According to r2SCAN+U, MnV2O7 (P312) has a unit-cell volume of 142.4 Å³, a number of atoms in the cell of 10 and a volume per atom of 14.24 Å³.
According to DFT-r2SCAN, Co3Mn2As (P-3m1) has a unit cell volume (Z = 1) of 70.08 Å³.
According to r2SCAN+rVV10, RhCuRb2I6 (Fm-3m) has a unit cell volume of 1352 Å³, a number of formula units Z of 4 and a volume per atom of 33.81 Å³.
According to SG4, Zn2Cu6N (P4/mmm) has a volume of the conventional unit cell of 105.8 Å³ and a number of atoms in the cell of 9.
According to DFT-r2SCAN, Pd3NiSi4 (P2_1/m) has a volume of the unit cell (16 atoms) of 225.4 Å³ and a volume per atom of 14.09 Å³.
At the PBE+D3 level, Zn4STe2Se (Pmm2) shows a unit cell volume of 196.7 Å³ and a number of formula units Z of 1.
At the DFT-r2SCAN level, Pt3Te2Se (R32) shows a cell volume V (hexagonal axes) of 752.3 Å³ and a number of atoms in the cell of 36.
According to DFT-r2SCAN, hcp Pt (P6_3/mmc) has a cell volume V (2 atoms) of 30.91 Å³.
According to PET-MAD-S 1.6+D3(BJ) (machine-learned potential), C4H5BrN2O (P-1) has a unit cell volume of 280.4 Å³, a number of formula units Z of 2 and a volume per atom of 10.78 Å³.
At the DFT-PBEsol level, HgZn4S3Se2 (R3m) shows a cell volume V (hexagonal axes) of 648.5 Å³, a number of formula units Z of 3 and a volume per atom of 21.62 Å³.
At the BEEF-vdW level, Ga3CoCr6 (P4/mmm) shows a unit cell volume (10 atoms) of 129.4 Å³ and a volume per atom of 12.94 Å³.
At the DFT-PBE level, V3P (Pm-3n) shows a unit cell volume of 98.72 Å³ and a number of formula units Z of 2.
According to r2SCAN+rVV10, SnZrSe4 (P2/m) has a conventional cell volume of 156.8 Å³, a number of atoms in the cell of 6 and a volume per atom of 26.13 Å³.
According to vdW-DF3-opt1, In3Zn3Co3Zr2Hf (Imm2) has a volume of the conventional unit cell (24 atoms) of 379.1 Å³.
According to PET-OMat-S (machine-learned potential), WZrNb2Ta2N6 (P-6) has a volume of the unit cell of 141.2 Å³ and a number of atoms in the cell of 12.
At the DFT-PBE level, A15 SnZr3 shows a unit-cell volume (Z = 2) of 180.7 Å³ and a volume per atom of 22.59 Å³.